* a-Zn–Ge–O (35.7 at.% Zn, 9.5 at.% Ge and 54.8 at.% O): r2SCAN+rVV10 (remark: a learned potential made the glass) Cahill-Pohl minimum thermal conductivity at 300 K 0.92 W/(m K), Cahill-Pohl minimum thermal conductivity at high temperature 1.0 W/(m K), longitudinal speed of sound 4.89 km/s, transverse speed of sound 2.46 km/s
* Ga₄BN₂As₃ in R3m: PBEsol volume 16.8 Å³/atom
* Sr2Bi in I4/mmm: r2SCAN+rVV10 mean linear thermal expansion at 300 K 18.8 ppm/K, fully quasi harmonic thermal expansion at 300 K 21.0 ppm/K, electrons part of thermal expansion -0.1 ppm/K, mean Gruneisen parameter at 300 K 1.45, thermal pressure at 300 K 1.5 MPa/K, zero point swelling 0.32 % of volume
* Y₂IrPd in P4/mmm: r2SCAN electrons per atom (filled shells, Y 4d) 2.0, band centre from the Fermi level (filled shells, Y 4d) -2.75 eV, electrons per atom (filled shells, Ir 5d) 8.1, band centre from the Fermi level (filled shells, Ir 5d) -2.55 eV, electrons per atom (filled shells, Pd 4d) 9.3, band centre from the Fermi level (filled shells, Pd 4d) -3.50 eV
* ε-InSe in P-6m2, electrons: HSE06 + spin-orbit coupling Seebeck coefficient at 600 K (doping 1e+18 per cm³) -321 μV/K, Seebeck coefficient at 600 K (doping 1e+19 per cm³) -144 μV/K, Seebeck coefficient at 600 K (doping 1e+20 per cm³) -45 μV/K
* Na3BiV2O8 in P21/c: r2SCAN field gradient Vzz (Bi) 8.77 ×10²¹ V/m², field gradient's asymmetry (Bi) 0.09, quadrupole coupling size (Bi) 89.4 MHz, highest NQR line (Bi) 14.9 MHz, field gradient Vzz (V) 0.86 ×10²¹ V/m², field gradient's asymmetry (V) 0.78
* MnIrPtAl in I4̄m2: r2SCAN + spin-orbit coupling magnetic anisotropy constant 7.18 MJ/m³, magnetic anisotropy energy 2.5 meV per magnetic atom
* Cu2HgSnSeS3 in Cm, element: S: BSE on r2SCAN depth of the S K edge's first peak under the conduction band by the Bethe-Salpeter equation -0.8 eV, linear dichroism of the S K edge 0.40 Mb
* LaCuGeN in P4/nmm: r2SCAN shear modulus 63.8 GPa, Young's modulus 163 GPa, Poisson ratio 0.27, density 7.25 g/cm³, hydrostatic bulk modulus 118 GPa, universal anisotropy index 0.18
* Zn2V3O8 in C2/m: r2SCAN+U and HSE06 electronic permittivity 5.13, ionic permittivity 32.2, refractive index 2.26, birefringence 0.431, reflectance below the gap 0.150, electronic polarisability 19.1 Å³ per formula unit
* Mg₄La₂IrRh in Amm2, (010) slab, 6.2 Å thick layer: r2SCAN work function 3.26 eV
* KPuCl₅ in C2/c: r2SCAN+rVV10 sizes of spin moments (with spin-orbit coupling, Pu) 3.64 μB, net spin moment (with spin-orbit coupling) 3.84 μB per formula unit
* Ta₄Ga₂CN in P3̄m1: r2SCAN mean interband ε2 from 800 to 2500 nm 27
* La₄PdGa in C2/c: r2SCAN absorption of a small sphere in water (400 to 700 nm) 19 μm²/μm³, absorption of a small sphere in water (700 to 1350 nm) 4.1 μm²/μm³
* VMnRu2 in P4/mmm: r2SCAN nearest neighbours (V–Ru) 2.56 Å, nearest neighbours (Mn–Ru) 2.65 Å
* Ca₂InGaON₂ in Pnma: r2SCAN density 5.02 g/cm³, cohesive energy 4.41 eV/atom
* GdLu₂H₃O₃ in Pnma: PBEsol, at the ground state's structure estimated depth of Ce³⁺'s 5d level below the conduction band 0.56 eV
* NiSc₂B₄O₁₀ in P2₁/c: HSE06 calculated least direct gap 5.58 eV
* Tl4SnTe3 in I4/mcm, start: HSE06: G0W0 from HSE06 with spin-orbit coupling margin of the class by G0W0 0.58 eV, inversion energy by G0W0 (negative if inverted) 0.58 eV
* TiN(001)/In₀.₅Ga₀.₅As(001) heterojunction with Se replacing As at the interface, 1.44×10¹⁴ atoms/cm²: r2SCAN (remark: the Fermi level reaches a band edge; an idealized interface; this method failed its lab check on Si and Ge) electron barrier -0.10 eV, hole barrier 0.39 eV
* ScGaAl₂O₆ in C2/c, hole-type charge carriers: HSE06 + spin-orbit coupling Seebeck coefficient at 300 K (doping 1e+18 per cm³) 668 μV/K, Seebeck coefficient at 300 K (doping 1e+19 per cm³) 470 μV/K, Seebeck coefficient at 300 K (doping 1e+20 per cm³) 277 μV/K, Seebeck coefficient at 300 K (doping 1e+21 per cm³) 120 μV/K
* CsYVCl6 in P312: r2SCAN+U+rVV10 site moments (V) 2.50 μB
* Fe₀.₅Mn₀.₅Al₆ in Cmcm, randomly substituted solid solution: r2SCAN mean nearest neighbour distances (Fe–Al) 2.52 Å, mean nearest neighbour distances (Mn–Al) 2.53 Å
* Fe₄Co₂SiGe in P4̄m2, strained +6.75% in shear between [001] and [100]: r2SCAN magnetic moment 1.39 μB/atom